rubidium lithium plutonium bromide (RbLiPu$_{2}$Br$_{8}$) (space group P2/m)
functional: r2SCAN+rVV10
spontaneous magnetization: 0.28 T

lutetium indium oxide (LuInO$_{3}$) (space group Pnma)
functional: r2SCAN
ΔE$_{hull}$: 77 meV per atom
cohesion energy: 5.83 eV per atom
mass per unit volume: 8.90 g/cm^3
experimental value: LuInO3 (P63cm): density = 8.3 g/cm³

nickel tungsten nitride (NiW$_{23}$N$_{48}$) (space group P1)
functional: r2SCANh
volume: 20.5 Å3/atom

copper indium aluminum selenide (Cu$_{2}$InAlSe$_{4}$) (space group I$\bar{4}$2m), free holes
functional: r2SCAN with spin–orbit coupling
remark: The undoped crystal's own electrons and holes change the coefficient by 10 μV/K or more up to 10¹⁹ per cm³ at 600 K and up to 10¹⁹ at 900 K, and the second set's often at heavier doping and lower temperature too. Those values, of which some even have their sign reversed, hang on the gap, and on giving electrons and holes the same relaxation time. r2SCAN usually makes a gap too narrow. HSE06 gives these bands a gap of 1.14 eV
peak τ-scaled power factor σS²/τ at 300 K: 15 ×10¹⁰ W/(m K² s)
peak τ-scaled power factor σS²/τ at 600 K: 46 ×10¹⁰ W/(m K² s)
peak τ-scaled power factor σS²/τ at 900 K: 72 ×10¹⁰ W/(m K² s)

LuOI (space group P4/nmm)
functional: r2SCAN+rVV10
rms atomic displacement of lutetium per Cartesian direction at 0 K: 0.031 angstrom
rms atomic displacement of oxygen per Cartesian direction at 0 K: 0.052 angstrom
rms atomic displacement of iodine per Cartesian direction at 0 K: 0.043 angstrom

RbAuO (space group I4/mmm)
functional: r2SCAN
electron effective mass m$_{n}$* (density of states): 1.0 m0
CB effective density of states at 300 K: 2.6e+19 cm^-3
energy difference between the first and second conduction bands: 0.77 eV
effective mass of a hole (m*$_{h}$): 6.8 m0
hole density-of-states effective mass: 8.0 m0
valence band effective density of states N$_{v}$ at 300 K: 5.7e+20 cm^-3

I4/mmm TaNi2(001) on R-3m LaCuO2(01-12)
functional: r2SCAN+rVV10
smallest cross-interface atomic separation: 1.85 angstrom
interface dipole Δ: 1.83 eV

Ce2AlGe6 (space group C2/m)
functional: r2SCAN
logarithmic derivative of the magnetic moment with respect to volume: 0.65
bulk modulus under hydrostatic loading: 73.7 GPa

intermetallic Pd$_{8}$In$_{2}$Sn (space group C2/m)
functional: r2SCAN
mean ε2 over 800–2500 nm (interband only, no Drude term): 22

hexagonal CdSe
functional: HSE06
a-axis lattice constant: 4.348 angstrom
lattice constant c: 7.088 angstrom
mass per unit volume: 5.478 g/cm^3
average nearest-neighbour interatomic distance: 2.659 angstrom
minimum first-shell coordination distance d$_{min}$ of Se: 2.659 angstrom
distance from Se to its farthest first-shell neighbor: 2.665 angstrom
experimental value: a = 4.3, c = 7.01 Å (wurtzite, 300 K), density = 5.68 g/cm³ (hexagonal, single crystal, 293 K)

intermetallic Sr$_{2}$NiSn$_{3}$ (space group Fmmm)
functional: r2SCAN
volume: 29.3 Å3/atom

B-type pentoxide-type Ta$_{2}$O$_{5}$ (100) covered by Pt (001)
functional: r2SCAN+rVV10 with HSE06 band edges
electron injection barrier: 1.31 eV
experimental value: Pt on Ta2O5: Schottky barrier for electrons = 0.7 eV (film, in Pt/Ta2O5/HfO2-x/Ti memristor stack)

WMo2O7 (space group P21)
functional: r2SCAN+rVV10
remark: the magnetic order is undecided
highest magnetic moment on any atom: 0.16 μB
spontaneous magnetization: 0.00 T
spin polarization ratio at the Fermi energy (absolute value): 0.00 %
energy of the lowest non-ferromagnetic order relative to the ferromagnetic state: 0.0 meV per magnetic atom

tantalum telluride (Ta$_{5}$Te$_{2}$) (space group I4/mmm)
functional: r2SCAN+rVV10
density of states at the Fermi level with spin-orbit coupling: 0.59 per eV per atom

lanthanum palladium germanide (La$_{6}$PdGe$_{2}$) (space group P$\bar{6}$2m)
functional: r2SCAN
principal EFG component V$_{zz}$ at the Pd site: 5.05 ×10²¹ V/m²
palladium electric field gradient (EFG) asymmetry parameter: 0.00
Pd quadrupolar coupling magnitude: 80.6 MHz
maximum palladium nuclear quadrupole resonance (NQR) frequency: 24.2 MHz
principal EFG component V$_{zz}$ at the Ge site: 0.65 ×10²¹ V/m²
germanium electric field gradient (EFG) asymmetry parameter: 0.00

BaPtCdGa2 (space group I-4m2), on the lattice of BaPtZnGa2
functional: r2SCAN
DOS within ~0.2 eV of E$_{F}$: 0.625 states/eV per atom

cesium lithium indium chloride (Cs$_{2}$LiInCl$_{6}$) (space group R$\bar{3}$m)
functional: r2SCAN+rVV10
principal EFG component V$_{zz}$ at the Li site: 0.028 ×10²¹ V/m²
lithium electric field gradient (EFG) asymmetry parameter: 0.00
Li quadrupolar coupling magnitude: 0.027 MHz
maximum lithium nuclear quadrupole resonance (NQR) frequency: 0.013 MHz

Sc$_{3}$Ag$_{4}$Ge$_{2}$Si$_{2}$ (space group Immm)
functional: r2SCAN
reflectance at a wavelength of 450 nm: 50 %
reflectance at a wavelength of 550 nm: 51 %
reflectance at a wavelength of 633 nm: 51 %
reflectance at a wavelength of 650 nm: 51 %

C$_{10}$H$_{12}$N$_{2}$NiO$_{6}$S$_{2}$ (space group P$\bar{1}$)
functional: HSE06
calculated minimum direct energy gap: 3.84 eV

intermetallic CePdIn (space group P$\bar{6}$2m)
functional: r2SCAN
Ce 5d PDOS at E$_{F}$ (states/eV/Ce atom): 0.90
Ce 4f PDOS at E$_{F}$ (states/eV/Ce atom): 1.27
Pd 4d PDOS at E$_{F}$ (states/eV/Pd atom): 0.17
In 5s PDOS at E$_{F}$ (states/eV/In atom): 0.040
In 5p PDOS at E$_{F}$ (states/eV/In atom): 0.81

platinum hafnium germanide (Pt$_{2}$HfGe$_{2}$) (space group I4/mmm)
functional: HSE12s
calculated band gap E$_{g}$: 0.00 eV

Ga$_{2}$Si$_{2}$O$_{7}$ (space group P2$_{1}$/c), point defect P$_\text{Si}$
functional: r2SCAN with HSE06 band edges
zero-phonon energy for hole capture at a centre of charge 0: 5.11 eV
lattice reorganization energy λ (h⁺ capture, initial q = 0): 1.99 eV
average vibrational quantum for hole capture by a center of charge 0: 58 meV
lower limit on the Huang–Rhys factor for hole capture by a center of charge 0: 34.3
classical activation barrier to radiationless hole capture at a centre of charge 0: 1.22 eV
vertical emission energy for radiative hole capture by the 0 state: 3.12 eV

intermetallic CaPd$_{4}$Zn$_{2}$Ga (space group R$\bar{3}$m)
functional: r2SCAN
electronic density of states at the Fermi level N(E$_{F}$): 0.44 per eV per atom

InLi$_{2}$RbCl$_{6}$ (space group R$\bar{3}$, No. 148)
functional: HSE06
calculated band gap E$_{g}$: 5.42 eV

GeVAsO6 (space group P312)
functional: PBEsol
formation energy from the elements: -1.60 eV per atom

K3BaCu7S6 (space group C2/m)
functional: r2SCAN
number of electrons in occupied 3p states per S atom: 5.1
centre of gravity of the occupied S 3p states with respect to the top of the valence band: -3.54 eV

Sr$_{2}$La$_{4}$As$_{3}$N$_{2}$ (space group I4/mmm)
functional: r2SCAN+rVV10
reflectance at a wavelength of 450 nm: 35 %
reflectance at a wavelength of 550 nm: 29 %
reflectance at a wavelength of 633 nm: 31 %
reflectance at a wavelength of 650 nm: 31 %

InAl$_{3}$N$_{3}$P (space group Pm)
functional: HSE06
remark: without LO-TO splitting
highest phonon wavenumber at q = 0 (without LO–TO splitting): 733 1/cm

BaGaAs (space group Cm)
functional: r2SCAN+rVV10
electron effective mass along b: 0.35 m0
m$_{e}$* at 2° from the (100) plane normal: 0.70 m0
electron effective mass m$_{e}$* at 2° from c: 1.6 m0

LiC$_{2}$Se$_{2}$ (space group C2/m)
functional: r2SCAN
softest optical mode frequency at q = 0 (negative if unstable): 31.50 1/cm

intermetallic Mg$_{3}$Zr$_{5}$ (space group Cmmm)
functional: r2SCAN
formation energy from the elements: 0.07 eV per atom

amorphous Y2O3, interstitial Cl, mean over sites
functional: HSE06
remark: this method failed its lab check; a learned potential made the glass; the carrier often lies away from the defect
acceptor level (0/−) above E$_{v}$: 1.04 eV
acceptor level (0/−) below E$_{c}$: 4.15 eV